DFT results

Crystal & Symmetry & Theory & Result \\
\hline
tetragonal CsMg$_4$AsP$_2$ & P4/mmm, #123 & r²SCAN+rVV10 & mean Cs Bader volume 39.5 Å³; mean Mg Bader volume 6.8 Å³; mean As Bader volume 44.4 Å³; mean P Bader volume 46.5 Å³ \\
Fe3NiPt12 & P4/mmm & r2SCAN & mean Fe Bader volume 9.5 Å³; mean Ni Bader volume 10.1 Å³; mean Pt Bader volume 16.2 Å³ \\
Fe$_{2}$GeO$_{5}$ & P$\bar{1}$ & r²SCAN+U & mean Fe Bader volume 7.6 Å³; mean Ge Bader volume 7.8 Å³; mean O Bader volume 13.1 Å³ \\
C$_{16}$H$_{14}$N$_{2}$O$_{10}$ & P$\bar{1}$ & r²SCAN+rVV10 & mean C Bader volume 8.7 Å³; mean H Bader volume 3.7 Å³; mean O Bader volume 17.3 Å³; mean N Bader volume 14.2 Å³ \\
Li$_{3}$Cm(BO$_{3}$)$_{2}$ & P2$_{1}$/c & r2SCAN & mean Li Bader volume 3.1 Å³; mean Bader volume per curium atom 16.8 Å³; mean B Bader volume 1.6 Å³; mean O Bader volume 16.5 Å³ \\
Mg$_{3}$K$_{2}$GeAs$_{4}$ & C222 & r²SCAN+rVV10 & mean K Bader volume 23.2 Å³; mean Mg Bader volume 6.7 Å³; mean Ge Bader volume 19.6 Å³; mean As Bader volume 43.1 Å³ \\
GaInAu$_{2}$La & P4/nmm & r2SCAN & mean La Bader volume 23.8 Å³; mean Au Bader volume 26.3 Å³; mean In Bader volume 20.4 Å³; mean Ga Bader volume 16.2 Å³ \\
PbLiKO$_{3}$ & P2$_{1}$/m & r2SCAN & mean K Bader volume 19.8 Å³; mean Li Bader volume 2.7 Å³; mean Pb Bader volume 14.8 Å³; mean O Bader volume 16.8 Å³ \\
TiU$_{3}$Rb$_{3}$S$_{8}$ & R$\bar{3}$m & r²SCAN+rVV10 & mean Rb Bader volume 27.9 Å³; mean U Bader volume 20.5 Å³; mean Ti Bader volume 11.1 Å³; mean S Bader volume 31.6 Å³ \\
PdRuLa$_{2}$ & Amm2 & r2SCAN & mean La Bader volume 23.0 Å³; mean Ru Bader volume 25.6 Å³; mean Pd Bader volume 26.2 Å³ \\
InMgKI$_{4}$ & P2$_{1}$/m & r²SCAN+rVV10 & mean K Bader volume 23.5 Å³; mean Mg Bader volume 6.9 Å³; mean In Bader volume 32.7 Å³; mean I Bader volume 55.6 Å³ \\
AuNi$_{2}$Y$_{2}$ & P4/mbm & r2SCAN & mean Y Bader volume 15.0 Å³; mean Ni Bader volume 18.3 Å³; mean Au Bader volume 27.4 Å³ \\
Zr2TaRu3 & Cmmm & r2SCAN & mean Zr Bader volume 12.8 Å³; mean Ta Bader volume 14.2 Å³; mean Ru Bader volume 20.1 Å³ \\
CoCu$_{4}$S$_{4}$ & I$\bar{4}$2m & r2SCAN & mean Cu Bader volume 12.7 Å³; mean Co Bader volume 10.6 Å³; mean S Bader volume 21.5 Å³ \\
Rb3KTl4Cl8 & R-3m & r²SCAN+rVV10 & mean Rb Bader volume 27.9 Å³; mean K Bader volume 22.1 Å³; mean Tl Bader volume 33.1 Å³; mean Cl Bader volume 36.1 Å³ \\
In$_{2}$Cu$_{5}$Ba & Immm & r2SCAN & mean Ba Bader volume 25.3 Å³; mean Cu Bader volume 16.6 Å³; mean In Bader volume 23.5 Å³ \\